| compound | space group | theory | result |
|---|---|---|---|
| orthorhombic Co2PtAl | Pmmm, no. 47 | PET-OMat-S (machine-learned potential) | unit-cell volume (Z = 1) 51.09 Å³ |
| monoclinic PbGeSi4 | Cm, no. 8 | DFT-r2SCAN | cell volume V (Z = 2) 278.7 Å³ |
| YTlO3 | R32 | AM05 | conventional cell volume (hexagonal axes, Z = 6) 437.2 Å³; volume per atom 14.57 Å³ |
| monoclinic TaSnPtS6 | Cm, no. 8 | rVV10 | unit cell volume 390.2 Å³; number of formula units Z 2 |